Simulation summary

Q: What does r2SCAN+rVV10 and r2SCAN give for ordered Hg₀.₅Zn₀.₅Te (Cm) (remark: signs depend on the cell's orientation)?
A: The piezoelectric strain coefficient (d11) is 1.4 pC/N, the piezoelectric strain coefficient (d12) is -1.1 pC/N, the piezoelectric strain coefficient (d13) is -0.3 pC/N, the piezoelectric strain coefficient (d15) is 2.0 pC/N, the piezoelectric strain coefficient (d24) is -1.1 pC/N and the piezoelectric strain coefficient (d26) is -0.8 pC/N.

Q: What does r2SCAN and HSE06 give for EuAl3(BO3)4 (C2) (remark: signs depend on the cell's orientation)?
A: The piezoelectric strain coefficient (d14) is 40.1 pC/N, the piezoelectric strain coefficient (d16) is 2.5 pC/N, the piezoelectric strain coefficient (d21) is -8.0 pC/N, the piezoelectric strain coefficient (d22) is 9.1 pC/N, the piezoelectric strain coefficient (d23) is -1.1 pC/N and the piezoelectric strain coefficient (d25) is 7.4 pC/N.